First-principles data

At the the relaxation of a second structure type (r2SCAN) level, Y2GeO (space group I-42d) shows an uncorrected DFT energy gap of the phase isostructural with α-NaFeO₂ of 0.00 eV.